Calculated properties

LaAg3S3 (R-3, rhombohedral)
functional: DFT (r2SCAN)
electron Frohlich coupling: 0.857
electron polaron binding: 27 meV
electron polaron mass: 0.33 m_e
mean longitudinal polar phonon: 31 meV

AgCuInGaTe4(001) (I-4, tetragonal), terminated by half a plane of Te, with CuIn beneath, from the bulk band edges
functional: r²SCAN+rVV10
surface electron affinity: 3.96 eV

NbFe6Al5(100) (Immm, orthorhombic), NbFe6Al5-terminated, with NbFe6Al5 beneath
functional: DFT (r2SCAN)
outer atoms move out from slab middle (Nb): 0.04 Å

CdZn3Se4 (P-4m2), self-trapped hole
functional: r²SCAN+rVV10
remark: no self-trapped carrier was found
trapping energy: 0.00 eV

Pd7ZnSb2 (I4/mmm)
functional: DFT (r2SCAN)
resistivity times mean free path along worst axis: 17.0 ×10⁻¹⁶ Ω m²

lanthanum oxide (R-3, rhombohedral)
functional: DFT (PBEsol)
lowest optical phonon at the zone centre (negative if imaginary): 97.26 cm⁻¹
mean lattice thermal conductivity at 300 K: 5.211 W/(m K)
lattice thermal conductivity across the c axis at 300 K: 5.989 W/(m K)
lattice thermal conductivity along the c axis at 300 K: 3.655 W/(m K)
mean lattice thermal conductivity at 300 K with a single isotope of each element: 5.211 W/(m K)

TiFeP (P21/m)
functional: DFT (r2SCAN)
states at the Fermi level per eV per atom of its element (Ti 3d): 0.68
states at the Fermi level per eV per atom of its element (Fe 3d): 0.65
states at the Fermi level per eV per atom of its element (P 3p): 0.066

K3GaSe3 (P21/c, monoclinic)
functional: r²SCAN+rVV10
elastic constant (C44): 7.2 GPa
elastic constant (C55): 11.4 GPa
elastic constant (C66): 4.6 GPa
elastic constant (C15): 3.9 GPa
elastic constant (C25): -3.9 GPa
elastic constant (C35): 3.4 GPa

K3Na(SeO4)2 (C2/c)
functional: DFT (r2SCAN)
remark: without LO-TO splitting
top optical phonon: 952 cm⁻¹

AgAlTeS (I212121, orthorhombic)
functional: r²SCAN+rVV10
energy above hull: 66 meV/atom
cohesive energy: 3.74 eV/atom
density: 4.85 g/cm³
formation energy with spin-orbit coupling: -0.606 eV/atom

Cu7Al2O10(001) (P-1, triclinic)
functional: r²SCAN+U+rVV10
remark: may be polar
surface energy: 1.27 J/m²

CdAl2Te4 (P-42m, tetragonal), neutral aluminum-on-cadmium antisite defect, 28-atom cell, chemical potentials of the pure elements
functional: DFT-LDA
remark: doubtful: it includes the strain energy of another functional's geometry
defect formation energy: 0.71 eV